Formula	Space group	Theory	Result
rhombohedral PbZnSeTe	R3m, rhombohedral	PET-OMat-S (machine-learned potential)	unit cell volume (hexagonal axes) 351.0 Å³; number of atoms in the cell 12
TiNbMoCo	F-43m	DFT-PBEsol	unit cell volume 231.7 Å³; number of formula units Z 4; volume per atom 14.48 Å³